Simulation summary

Within r2SCAN, SrPtIn [Pnma] is found to have an elastic tensor component C44 of 42.8 GPa, an elastic tensor component C55 of 26.5 GPa and an elastic tensor component C66 of 26.8 GPa. Within HSE03, the (010) Al2 Ca2 Ga1 surface [C2/m, monoclinic] (6.7 Å thick layer) is found to have a mean density of states in a window of roughly ±0.2 eV centred on EF of 0.362 states/eV per atom. alluaudite-type AgCo3(HPO4)2(PO4) was studied in r²SCAN+U shifted to the HSE06 gap, where its refractive index approximately perpendicular to (001) at a wavelength of 589 nm equals 1.74, its 589 nm refractive index along an indicatrix axis inclined at 9° to a equals 1.76 and its index of refraction along b at a wavelength of 589 nm equals 1.79. Within r²SCAN+rVV10 with HSE06 band edges, 1L GaS supported on Bi(0001) (remark: this method failed a lab check: a barrier's change between two contacts, against spectra) is found to have an n-type Schottky barrier height of 0.422 eV and a p-type Schottky barrier height of 2.852 eV.